Q: What does r²SCAN give for Na2AuTl (space group No. 225)?
A: The total spin moment per formula unit is 0.00 μB.